Computed values

MgSc4S7 (space group Cm, #8) by r2SCAN+rVV10 => density 3.12 g/cm³, energy above the lowest-energy combination of other phases 58 meV/atom, cohesive energy 5.42 eV/atom
SnTe (space group Pnma, #62), small electron polaron by r2SCAN+rVV10 (remark: no self-trapped carrier was found) => self-trapping energy 0.00 eV
CsNaSnO3 (space group Cmcm, #63) by r²SCAN => V/N 17.2 Å³ per atom
SrSe (space group R3m, #160), in the SrS lattice by TM => computed Eg 2.05 eV [experiment: unstrained SrSe (NaCl structure, Fm-3m): band gap = 3.81 eV (2 K, indirect, X-Gamma)]
P-3m1 PtSe2(0001) on F-43m BeTe(110) by r2SCAN+rVV10 => d_min (film–substrate) 3.65 Å, interfacial dipole energy 0.290 eV
Li2UTi2Se6 (space group C2/m) by r²SCAN => formation energy -1.43 eV/atom
A-site-ordered perovskite LaCu3Fe4O12 by r2SCAN+U and HSE06 => static dielectric constant ε0 20.5
ordered BaS0.2Se0.8 (space group Immm, #71) by r²SCAN => static dielectric constant ε0 12.7
SbTe (space group P-3m1), Bi substituting for Sb (site 1 of 3), 1 in 24 by HSE06+D3(BJ) => computed electronic gap between occupied and empty levels 0.035 eV
Cu3Si2Bi3 (space group P1, #1) by r2SCAN+rVV10 => net magnetization 0.00 μ_B/atom
K2AgUCl8 (space group P2/m, #10) by r2SCAN+U => formation energy -1.77 eV/atom
LiBrO4·H2O (space group C2/c), (10-1) surface, ending in O over BrO2H, from the bulk band edges by HSE06 => E_vac − E_CBM 4.23 eV
K3ScCl6 (space group R-3, #148) by r²SCAN => V/N 30.4 Å³ per atom
calcite-type ScBO3 (space group R-3c), electrons by HSE06 + spin-orbit coupling => Seebeck coefficient at room temperature and a carrier concentration of 1e+18 cm⁻³ -632 μV/K, Seebeck coefficient at room temperature and a carrier concentration of 1e+19 cm⁻³ -434 μV/K, Seebeck coefficient at room temperature and a carrier concentration of 1e+20 cm⁻³ -241 μV/K, Seebeck coefficient at room temperature and a carrier concentration of 1e+21 cm⁻³ -85 μV/K
Fr5InTe4 (space group I222, #23) by r2SCAN+rVV10 => V/N 56.8 Å³ per atom
CuAlSe2 (space group Pm), at 0.5 GPa by rVV10 => computed minimum direct energy gap 0.743 eV [experiment: CuAlSe2 (chalcopyrite, I-42d) at ambient pressure: band gap = 2.67 eV (298 K)]